Calculated properties

Crystal	Space group	Functional	Result
boric oxide-II	-	r2SCAN0	unit cell volume 146.2 Å³; number of atoms in the cell 20
PbAg₄SI₄	P3m1, No. 156	r2SCAN meta-GGA	cell volume V 339.6 Å³; number of atoms in the cell 10
BaAl2O3(TeO3)	Pm	r2SCAN meta-GGA	cell volume V 298.4 Å³; number of formula units Z 2
tantalum(IV) sulfide	R-3m, No. 166	rev-vdW-DF2	cell volume (hexagonal axes) 348.0 Å³; number of atoms in the cell 18
NiAs-type scandium monotelluride	P6₃/mmc, No. 194	r2SCAN meta-GGA	volume of the conventional unit cell 102.7 Å³; number of atoms in the cell 4; volume per atom 25.68 Å³
Y₃AsTe₂	P-3m1, No. 164	DFT (PBEsol)	unit cell volume (Z = 1) 159.8 Å³
NbRu₃ intermetallic	R-3m, No. 166	r2SCAN+rVV10	unit cell volume (hexagonal axes, 12 atoms) 172.7 Å³; volume per atom 14.39 Å³
Ni₂GaSi (nickel gallium silicide)	P6₃/mmc, No. 194	MACE-MPA-0 (machine-learned potential)	volume of the unit cell 100.8 Å³; number of formula units Z 2